Calculations on lanthanum replacing strontium in SrAl$_2$S$_4$ (Fddd) with the study of a defect in HSE06 (with r2SCAN's lattice and size correction) yield a HSE06 donor ionization energy of 1.02 eV, a defect acceptor ionization energy E$_A$ − E$_V$ calculated with HSE06 of 4.70 eV and a HSE06 energy separation between the deepest defect level and the nearest band edge of 1.02 eV.

Calculations on hydrogen in an interstitial position in Cu$_3$ScS$_3$ (R-3) with the study of a defect in HSE06 (with r2SCAN's lattice and size correction) yield a HSE06 donor ionization energy of 0.83 eV, a defect acceptor ionization energy E$_A$ − E$_V$ calculated with HSE06 of 1.23 eV, a HSE06 energy separation between the deepest defect level and the nearest band edge of 0.83 eV and a HSE06 defect formation energy of interstitial hydrogen in the +1 charge state (Fermi level at the VBM, H$_2$ gas reservoir) of 1.06 eV.